Computed values

Compound  Symmetry  Functional  Elastic modulus c$_{24}$ [GPa]  Elastic modulus c$_{25}$ [GPa]  Elastic modulus c$_{26}$ [GPa]  Elastic modulus c$_{34}$ [GPa]  Elastic modulus c$_{35}$ [GPa]  Elastic modulus c$_{36}$ [GPa]
Tl$_{2}$GeS$_{3}$  P$\bar{1}$, triclinic  r2SCAN+rVV10  -9.2  -1.9  -1.2  3.9  -4.1  -3.0